DFT results

crystal	space group	functional	result
orthorhombic HMnO<sub>2</sub>	Cmcm	PBEsol	volume of the unit cell (16 atoms) 138.3 Å³; volume per atom 8.641 Å³
η-AuSn4	Ccce	r²SCAN	conventional cell volume 510.7 Å³; number of atoms in the cell 20
tetragonal Na<sub>2</sub>GaAlTe<sub>4</sub>	I-42m	r2SCAN+rVV10	volume of the unit cell 456.0 Å³; number of formula units Z 2
cubic Ba<sub>2</sub>CeTcO<sub>6</sub>	Fm-3m	r2SCAN+U	cell volume (40 atoms) 608.8 Å³
tetragonal MgTiO<sub>3</sub>	P4mm	LDA	unit cell volume (Z = 1) 58.67 Å³
monoclinic Ho<sub>2</sub>S<sub>3</sub>	C2/m	r2SCAN+rVV10	volume of the unit cell (20 atoms) 498.0 Å³
triclinic Fe<sub>3</sub>Al<sub>2</sub>Si<sub>3</sub>	P-1	r2SCAN+rVV10	volume of the unit cell 190.2 Å³; number of formula units Z 2
rhombohedral TiV<sub>3</sub>C<sub>3</sub>	R3m	CHGNet 0.3.0 (machine-learned potential)	volume of the conventional unit cell (hexagonal axes) 216.0 Å³; number of formula units Z 3
cubic Co<sub>2</sub>Pa<sub>2</sub>O<sub>7</sub>	Fd-3m	r2SCAN+U	cell volume V (Z = 8) 1112 Å³
tetragonal Ti<sub>5</sub>Rh<sub>3</sub>	P4/mmm	PBEsol	conventional cell volume (8 atoms) 118.0 Å³
cubic Cs<sub>2</sub>KLuCl<sub>6</sub>	Fm-3m	r2SCAN+rVV10	cell volume V (40 atoms) 1320 Å³
orthorhombic NaTl<sub>2</sub>CrO<sub>4</sub>	Imm2	r2SCAN+U	volume of the unit cell 312.2 Å³; number of atoms in the cell 16; volume per atom 19.51 Å³
Pb₃SSeTe	Imm2	PET-OMAD-S (machine-learned potential)	unit cell volume (Z = 2) 350.7 Å³
Li₅AuN₂	C2/m	r²SCAN	unit-cell volume 179.5 Å³; number of atoms in the cell 16
triclinic Ba<sub>4</sub>IrO<sub>7</sub>	P-1	r²SCAN	volume of the conventional unit cell 430.3 Å³; number of formula units Z 2
VFe2Sn3	Cmmm	PBEsol	unit cell volume (12 atoms) 216.0 Å³; volume per atom 18.00 Å³
trigonal In<sub>2</sub>PAs	P3m1	PET-OMat-S (machine-learned potential)	cell volume (4 atoms) 112.1 Å³
orthorhombic Cs<sub>2</sub>Pt<sub>3</sub>Te<sub>4</sub>	Fmmm	LDA	unit cell volume (Z = 4) 1126 Å³
tetragonal In<sub>3</sub>P<sub>2</sub>As	I4/mmm	PET-OMat-S (machine-learned potential)	unit-cell volume 264.4 Å³; number of formula units Z 2; volume per atom 22.03 Å³
Ti2WMoS2Se6	Pmm2	rVV10	cell volume V 255.2 Å³; number of formula units Z 1
monoclinic GeSi<sub>9</sub>	Cm	PBEsol	volume of the conventional unit cell 406.0 Å³; number of atoms in the cell 20
orthorhombic Sc<sub>4</sub>TaN<sub>5</sub>	Immm	vdW-DF2	volume of the unit cell 235.2 Å³; number of formula units Z 2
tetragonal Ca<sub>4</sub>BiTe<sub>2</sub>Br	I4/mmm	PBEsol	volume of the conventional unit cell 496.0 Å³; number of atoms in the cell 16
vacancy-ordered double perovskite Cs₂TiI₆	-	PBE	cell volume 1657 Å³; number of formula units Z 4